DFT results

formula, symmetry, experimental value, functional, enthalpy of formation [eV per atom]
C9H11N3O2S, P-1, -, r2SCAN+rVV10, -0.2
rock-salt barium telluride, Fm-3m, formation enthalpy -269.6 kJ/mol, optB86b-vdW, -1.9
Gd2OSeF2, P63/m, -, r2SCAN, -3.7
RuW₄Ta, P-3m1, -, r2SCAN, 0.0
Zn₃CaCs₂F₁₂, R-3m, -, r2SCAN, -2.7
SnGa₃Ni₄Y₂, P-4m2, -, r2SCAN, -0.6
rock-salt silver bromide, Fm-3m, formation enthalpy -100.37 kJ/mol (298 K), OFR2, -0.3
Be₅K₂As₄, Cmcm, -, r2SCAN, -0.4
BaPd2SnSb, P4/nmm, -, r2SCAN, -0.8
CuAg₂F₄, C2/m, -, r2SCAN, -1.4
double perovskite MoZnSr₂O₆, I4/m, -, r2SCAN+rVV10, -2.7
PaCa₂Rb₃O₆, C2/m, -, r2SCAN, -2.8